Computed values

Compound; Space group; Case; Functional; Sommerfeld coefficient [mJ/(mol K²)]; experimental value
CaRhAs; P-6m2; -; PBEsol+DMFT; 6.075; -
RuPdP; F-43m; -; PBEsol+DMFT; 3.222; -
CoCu3Al4; P4/mmm, tetragonal; -; PBEsol+DMFT; 8.560; -
ε-Ti2N; P42/mnm; -2.4% biaxial strain in the (100) plane; PBEsol+DMFT; 4.260; -
A15 Nb3Si; -; -; PBEsol+DMFT; 13.024; Sommerfeld coefficient 24 mJ/(mol K²) (A15)
ZrV2SnSe8; C2, monoclinic; -; PBEsol+DMFT; 43.84; -
La2CaNi2; Cmmm, orthorhombic; -; PBEsol+DMFT; 12.115; -
infinite-layer CaCuO2; -; uniaxially strained by +1% along [100]; PBEsol+DMFT; 3.920; -
Fe2PtB2; P4/mbm, tetragonal; -; PBEsol+DMFT; 60.80; -
AgNiP; P4/nmm; on the lattice of MgNiP; PBEsol+DMFT; 5.331; -
Co2S; Cmcm, orthorhombic; at 8 gigapascals; PBEsol+DMFT; 7.344; -
cubic perovskite BaNbO3; -; at 15 gigapascals; PBEsol+DMFT; 3.780; -